KAg₅S₃ [P6̄2c], Ag vacancy, Wyckoff position 6g (0.47, 0, 0), chemical potential limit giving the lowest defect formation energy / r2SCAN with HSE06 band edges / formation energy in the +1 charge state with the Fermi level at the valence band maximum: 1.10 eV / formation energy in the 0 charge state with the Fermi level at the valence band maximum: 1.22 eV / formation energy in the -1 charge state with the Fermi level at the valence band maximum: 1.36 eV
ScInS₂ [R3̄m], Mg on the Sc site, at the allowed chemical potentials that minimize its formation energy / r2SCAN with HSE06 band edges / formation energy in the 0 charge state with the Fermi level at the valence band maximum: 0.68 eV / formation energy in the -1 charge state with the Fermi level at the valence band maximum: 0.68 eV
PdSe [P42/mbc], interstitial Cu, in the growth that favours it most / r2SCAN with HSE06 band edges / formation energy in the +1 charge state with the Fermi level at the valence band maximum: -0.42 eV / formation energy in the 0 charge state with the Fermi level at the valence band maximum: 0.48 eV
Bi₆SiTe₁₀ [R3̄m], Te vacancy, Wyckoff position 6c at (0, 0, 0.18), growth conditions giving the defect its lowest formation energy / r2SCAN+rVV10 with HSE06 band edges (remark: further charges may be stable; By its imaginary polar vibration the perfect crystal would distort at 0 K, and these numbers are for the undistorted form) / formation energy in the +2 charge state with the Fermi level at the valence band maximum: 0.94 eV / formation energy in the +1 charge state with the Fermi level at the valence band maximum: 1.12 eV / formation energy in the 0 charge state with the Fermi level at the valence band maximum: 1.33 eV / formation energy in the -2 charge state with the Fermi level at the valence band maximum: 2.82 eV
La3Mo4O16F [P-1], Mo on La's site, site 2i at 0.28 0.66 0.11, in the growth that favours it most / r2SCAN with HSE06 band edges / formation energy in the +3 charge state with the Fermi level at the valence band maximum: -5.40 eV / formation energy in the +2 charge state with the Fermi level at the valence band maximum: -3.03 eV / formation energy in the +1 charge state with the Fermi level at the valence band maximum: -0.34 eV / formation energy in the 0 charge state with the Fermi level at the valence band maximum: 2.81 eV / formation energy in the -1 charge state with the Fermi level at the valence band maximum: 7.18 eV / formation energy in the -2 charge state with the Fermi level at the valence band maximum: 11.77 eV
Ag2BiSbSe4 [Imma], Ag on Bi's site, in the growth that favours it most / r2SCAN with HSE06 band edges (remark: further charges may be stable) / formation energy in the 0 charge state with the Fermi level at the valence band maximum: 0.11 eV / formation energy in the -1 charge state with the Fermi level at the valence band maximum: 0.11 eV / formation energy in the -2 charge state with the Fermi level at the valence band maximum: 0.11 eV
NiAs-type barium monoxide [P6₃/mmc], H in an interstitial position, at the allowed chemical potentials that minimize its formation energy / r2SCAN with HSE06 band edges (remark: further charges may be stable) / formation energy in the -1 charge state with the Fermi level at the valence band maximum: 4.38 eV
Cd₄Te₃Se [P4̄3m], N on the Se site, at the allowed chemical potentials that minimize its formation energy / r2SCAN+rVV10 with HSE06 band edges / formation energy in the 0 charge state with the Fermi level at the valence band maximum: 3.48 eV / formation energy in the -1 charge state with the Fermi level at the valence band maximum: 3.56 eV
BaAs₂O₆ [C2/c], O interstitial, at the allowed chemical potentials that minimize its formation energy / r2SCAN with HSE06 band edges / formation energy in the +2 charge state with the Fermi level at the valence band maximum: 1.16 eV / formation energy in the +1 charge state with the Fermi level at the valence band maximum: 1.72 eV / formation energy in the 0 charge state with the Fermi level at the valence band maximum: 3.26 eV / formation energy in the -1 charge state with the Fermi level at the valence band maximum: 5.62 eV / formation energy in the -2 charge state with the Fermi level at the valence band maximum: 8.10 eV
ferroelectric orthorhombic hafnia, O vacancy, 4a site, fractional coordinates 0.13, 0.43, 0.36, growth limit where the defect forms most readily / r2SCAN with HSE06 band edges (remark: further charges may be stable) / formation energy in the +2 charge state with the Fermi level at the valence band maximum: -6.46 eV / formation energy in the +1 charge state with the Fermi level at the valence band maximum: -2.88 eV / formation energy in the 0 charge state with the Fermi level at the valence band maximum: 1.23 eV
Sr₄CaO₅ [I4/m], La on the Sr site, at the allowed chemical potentials that minimize its formation energy / r2SCAN with HSE06 band edges (remark: further charges may be stable) / formation energy in the +1 charge state with the Fermi level at the valence band maximum: -4.08 eV / formation energy in the 0 charge state with the Fermi level at the valence band maximum: 0.79 eV
CdZnSe₂ [I4̄2d], Li on the Cd site, at the allowed chemical potentials that minimize its formation energy / r2SCAN+rVV10 with HSE06 band edges / formation energy in the +1 charge state with the Fermi level at the valence band maximum: 1.29 eV / formation energy in the 0 charge state with the Fermi level at the valence band maximum: 1.05 eV / formation energy in the -1 charge state with the Fermi level at the valence band maximum: 1.12 eV